DFT results

* ordered In<sub>0.5</sub>Al<sub>0.5</sub>Sb (I-42d, no. 122), excess electron self-trapped as a small polaron: r2SCAN+rVV10 (remark: no self-trapped carrier was found) trapping energy 0.00 eV
* orthorhombic germanium disulfide (Fdd2, no. 43), excess electron self-trapped as a small polaron: r2SCAN+rVV10 trapping energy 0.39 eV, level below conduction band 1.42 eV, distortion energy 1.03 eV
* BiGaIr2S6 (P21/m), self-trapped electron: r²SCAN (remark: no self-trapped carrier was found) trapping energy 0.00 eV
* arsenopyrite-type RuSbTe, small hole polaron: r²SCAN (remark: no self-trapped carrier was found) trapping energy 0.00 eV